compound & symmetry & system & theory & remark & result \\
\hline
Mn$_{2}$Co$_{2}$Ni$_{2}$InAl & #115 & - & r²SCAN & - & C11 307 GPa; C12 49.7 GPa; C13 126 GPa; C33 232 GPa; C44 131 GPa; C66 56.9 GPa \\
Ti$_{4}$CN$_{3}$ & #221 & - & r²SCAN & - & orientation-averaged linear CTE (1000 K) 9.3 ×10⁻⁶ K⁻¹; orientation-averaged linear CTE (1300 K) 9.5 ×10⁻⁶ K⁻¹ \\
PmScS$_{3}$ & #62 & - & r²SCAN & - & formation energy from the elements -2.3 eV/atom \\
Si$_{0.39}$Ca$_{0.27}$B$_{0.21}$Al$_{0.13}$O$_{0.88}$N$_{0.453}$ glass & - & - & r²SCAN & a learned potential made the glass & static dielectric constant 8.184 \\
GeF$_{2}$ & #62 & electrons & HSE06 with spin–orbit coupling & - & S (300 K, doping 1e+18 cm⁻³) -551 uV/K; S (300 K, doping 1e+19 cm⁻³) -354 uV/K; S (300 K, doping 1e+20 cm⁻³) -169 uV/K; S (300 K, doping 1e+21 cm⁻³) -46 uV/K \\
Si$_{3}$N$_{4}$ & - & migration of the boron interstitial, β-phase, charge state -1 & r²SCAN & this method missed its lab check & migration energy barrier in the [0 0 1] direction 0.86 eV \\
Fe3PtN & Pm-3m & double counting: fixed, bands: r2scan, kelvin: 600 & r2SCAN+DMFT at 600 K with no U on the anions and a fixed double counting & - & minimum of the magnetic-ion character at the VBM and at the CBM (DMFT, 0 if gapless or if the gap is set by a wide band) 0.00 % \\
Hg$_{2}$GeSiAs$_{4}$ & #82 & +2% axial strain along [001] at fixed cross-section & r²SCAN & - & mean nearest-neighbour distance 2.468 Å; shortest Ge–X distance (X in the first shell) 2.473 Å; longest Ge–X distance (X = first-shell neighbor) 2.473 Å \\
NbFePd14 & #123 & - & r²SCAN & - & Nb-site V$_{zz}$ -1.82 ×10²¹ V/m²; η of the EFG at Nb 0.00; Nb quadrupolar coupling magnitude 14.1 MHz; highest zero-field quadrupole resonance frequency of the Nb nuclei 2.35 MHz; Fe-site V$_{zz}$ -2.47 ×10²¹ V/m²; η of the EFG at Fe 0.00 \\
NiAuSn$_{2}$ & #11 & - & r²SCAN & - & formation energy from the elements -0.1 eV/atom \\
Ta$_{2}$Ru$_{5}$P & #55 & - & r²SCAN & - & formation energy from the elements -0.5 eV/atom \\
BaSrSn & #62 & - & r²SCAN & - & average on-site IFC (Ba) 55 N/m; average on-site IFC (Sr) 36 N/m; average on-site IFC (Sn) 55 N/m \\